Computed values

With r2SCAN, we obtain for In<sub>2</sub>Y<sub>3</sub>Zn<sub>4</sub> (space group #12) a compression modulus of 72 GPa.
With r2SCAN+rVV10, we obtain for InSe<sub>3</sub>Si<sub>2</sub>Y<sub>6</sub> (space group #12) a Bader partial charge averaged over Y sites of 1.70 e, a Bader partial charge averaged over In sites of -1.56 e, a Bader partial charge averaged over Si sites of -2.08 e and a Bader partial charge averaged over Se sites of -1.50 e.
With r2SCAN+rVV10, we obtain for C<sub>12</sub>H<sub>16</sub>N<sub>2</sub>O<sub>6</sub>S<sub>2</sub> (space group #14) a Bader partial charge averaged over C sites of 0.01 e, a Bader partial charge averaged over H sites of 0.25 e, a Bader partial charge averaged over O sites of -1.41 e, a Bader partial charge averaged over N sites of -1.16 e and a Bader partial charge averaged over S sites of 3.37 e.
Calculations on YSc5N6 (space group C2/m) with r2SCAN yield an elastic shear modulus of 156 GPa, a Young's modulus of 373 GPa, a Poisson coefficient of 0.19, a density of 4.61 g/cm^3, a modulus of hydrostatic compression of 203 GPa and an elastic anisotropy (universal index) of 0.03.
With r2SCAN, we obtain for SSc<sub>6</sub>Se<sub>2</sub>Te<sub>3</sub> (space group #12) a CIE L* of 62, a color coordinate a* of 10, a color parameter b* of 7 and a CIELAB chroma C* of 12.
Calculations on ordered GeS<sub>0.4</sub>Se<sub>0.6</sub> (space group #139) with MACE-MPA-0 (machine-learned potential) yield a formation energy from the elements of -0.21 eV/atom.
With v2-sregTM, we obtain for calcium zirconium oxide (space group #167) an average electron effective mass of 0.71 m0.
Calculations on C<sub>7</sub>H<sub>8</sub>N<sub>2</sub>O<sub>2</sub> (space group #2) with r2SCAN + spin-orbit coupling yield an energy separation of the spin-split valence bands of 0.00 meV, a spin-splitting parameter α of the valence band of 0.00 eV Å, a conduction-band spin splitting of 0.00 meV and a spin-splitting parameter α of the conduction band of 0.00 eV Å.
With r2SCAN, we obtain for LaPS (space group #62) (600 K) a cutoff frequency for 50% of the phonon heat transport in 100 nm grains of 69 cm-1 and a cutoff frequency for 90% of the phonon heat transport in 100 nm grains of 148 cm-1.
With r2SCAN+rVV10, we obtain for Fm-3m PrH<sub>2</sub> (111) deposited on P-43m Cu<sub>3</sub>TaTe<sub>4</sub> (110) (remark: this method failed a lab check: work of separation) a work of separation (WoS) of 0.834 J m⁻².
Calculations on C<sub>10</sub>H<sub>8</sub>Cl<sub>2</sub>MnN<sub>2</sub> (space group #50) with r2SCAN+rVV10 yield a c-axis electron effective mass of 1.9 m0 and an electron effective mass along a of 4.2 m0.
Calculations on Cl<sub>6</sub>CsInMn (space group #149) with HSE06 yield a size of the largest magnetic moment inside any manganese atomic sphere of 4.50 Bohr magnetons.
Calculations on a neutral Al antisite on the Ga site (Al<sub>Ga</sub>) (site 1 of 4) in AlAs<sub>7</sub>Ga<sub>4</sub>In<sub>2</sub> (space group #160) (supercell size: 56 atoms) with MS1 yield a calculated HOMO-LUMO gap of 0.187 eV.
Calculations on As<sub>2</sub>Li<sub>2</sub>Zr (space group #164) with r2SCAN yield a formation energy from the elements of -1.03 eV/atom.
With r2SCAN with HSE06 band edges, we obtain for a vacant N site (Va<sub>N</sub>) in Br<sub>2</sub>FLa<sub>2</sub>N (space group #72) (remark: further charges may be stable) a PL FWHM (300 K, electron capture, initial charge +3) of 0.52 eV.
Calculations on FLu<sub>3</sub>O<sub>12</sub>Se<sub>4</sub> (space group #173) with r2SCAN yield a dE_g/dP of 14.9 meV/GPa, a calculated volumetric deformation potential of the energy gap of -0.77 eV, a calculated direct-gap volume deformation potential a<sub>V</sub> of -0.77 eV and a modulus of hydrostatic compression of 51.7 GPa.